* Fe3Co4Si (space group I4/mmm): DFT-r2SCAN volume of the conventional unit cell 179.7 Å³, number of formula units Z 2
* Al3As2P (space group Cmc21): DFT-PBE volume of the conventional unit cell (Z = 4) 543.5 Å³
* orthorhombic TiBaN2 (space group Cmce): DFT-r2SCAN unit cell volume (Z = 8) 569.9 Å³, volume per atom 17.81 Å³
* tetragonal Zn8V (space group I4/mmm): r²SCAN+rVV10 volume of the conventional unit cell 249.7 Å³, number of formula units Z 2
* tetragonal Zn2HgCdSe4 (space group P-42m): Stillinger-Weber (force field) volume of the conventional unit cell 201.7 Å³, number of formula units Z 1
* Cu3In (space group P63/mmc): DFT (LDA) cell volume V 105.0 Å³, number of formula units Z 2
* tetragonal BiMgRb (space group P4/nmm): MACE-MPA-0 (machine-learned potential) cell volume V 220.7 Å³, number of atoms in the cell 6
* rhombohedral InCdSbTe (space group R3m): SCAN+rVV10 conventional cell volume (hexagonal axes) 412.6 Å³, number of atoms in the cell 12
* hexagonal CoSr3C3N3 (space group P63/m): DFT-r2SCAN unit cell volume (20 atoms) 351.6 Å³
* tetragonal ordered Hf0.5Ti0.5O2 (space group I-4m2): SevenNet-l3i5 (machine-learned potential) unit-cell volume 155.5 Å³, number of atoms in the cell 12
* rhombohedral Rh3CoSb4S4 (space group R3): DFT-r2SCAN volume of the unit cell (hexagonal axes, Z = 3) 651.5 Å³, volume per atom 18.10 Å³
* rhombohedral In2AgAu2Pt (space group R3m): DFT-HSE06 volume of the conventional unit cell (hexagonal axes) 385.7 Å³, number of atoms in the cell 18
* tetragonal Ni3Rh3Fe (space group I4mm): DFT-r2SCAN (remark: doubtful) volume of the conventional unit cell (Z = 2) 173.2 Å³
* Pt3Cd2Cu (space group P-3m1): MACE-MPA-0 (machine-learned potential) volume of the conventional unit cell 97.91 Å³, number of atoms in the cell 6
* NbBr5 (space group P-1): r²SCAN+D3 cell volume V 373.7 Å³, number of formula units Z 2
* K(H3PO4)(H2PO4) (space group P21/c): DFT-r2SCAN unit cell volume (64 atoms) 729.6 Å³, volume per atom 11.40 Å³